First-principles data

Crystal & Space group & Functional & Result \\
\hline
CsNa2AuS2 & Pnnm & HSE06 & cell volume V 351.8 Å³; number of atoms in the cell 12; volume per atom 29.32 Å³ \\
Ba$_{2}$Mg$_{2}$P$_{2}$O$_{11}$Se & P2$_{1}$/c & r2SCAN & volume of the unit cell 1041 Å³; number of formula units Z 4 \\
NbTaAsP & Imm2 & PET-OMAD-S (machine-learned potential) & unit-cell volume 130.4 Å³; number of formula units Z 2; volume per atom 16.30 Å³ \\
SrPt2Cu3 & P6/mmm & SevenNet-l3i5 (machine-learned potential) & conventional cell volume (6 atoms) 105.0 Å³; volume per atom 17.51 Å³ \\
PtSbI & P4$_{2}$/mmc & r2SCAN+rVV10 & unit-cell volume 354.7 Å³; number of atoms in the cell 12 \\
RhMnSi & Pnma & PBEsol & unit cell volume 158.5 Å³; number of atoms in the cell 12; volume per atom 13.21 Å³ \\
Al$_{2}$ScLaO$_{6}$ & P$\bar{3}$m1 & r2SCAN & cell volume V (Z = 1) 118.4 Å³; volume per atom 11.84 Å³ \\
OsSi$_{4}$P$_{4}$ & P1 & r2SCAN+rVV10 & cell volume 150.9 Å³; number of atoms in the cell 9 \\